According to HSE06, GaS$_{2}$ (space group P-1) has an ε$_{inf}$ of 5.09, an index of refraction (n) of 2.26, a refractive index anisotropy (Δn) of 0.357, a below-bandgap Fresnel reflectance of 0.149 and an electronic polarisability of 9.17 Å³ per formula unit.
According to r²SCAN+rVV10, VNi3P3 (space group Pnma) has a ΔE$_{f}$ of -0.6 eV/atom.